DFT results

rhombohedral IrCo3Ag4Te8 in R-3m
functional: PBEsol+DMFT
electronic heat capacity coefficient γ: 16.58 mJ/(mol K²)

Na2Cu2TiTe4 in C2/m
functional: r2SCAN+rVV10
energy above hull: 23 meV/atom
cohesive energy: 3.50 eV/atom
states at Fermi level: 0.14 per eV per atom
unenhanced Sommerfeld coefficient: 2.88 mJ/(mol K²)
density: 5.57 g/cm³
formation energy with spin-orbit coupling: -0.663 eV/atom

Cu9In4 with 3 of 16 In atoms replaced by Sb
functional: r²SCAN
remark: it fails the test of stability
volume change on forming from the elements: -9.95 %
heat of formation: 0.0176 eV/atom
energy above competing phases: 0.070 eV/atom

tetragonal AuHfLi in P4/nmm
functional: r²SCAN
energy above hull: 0.0 meV/atom
cohesive energy: 4.25 eV/atom
states at Fermi level: 0.57 per eV per atom
unenhanced Sommerfeld coefficient: 4.05 mJ/(mol K²)
density: 11.95 g/cm³
formation energy with spin-orbit coupling: -0.480 eV/atom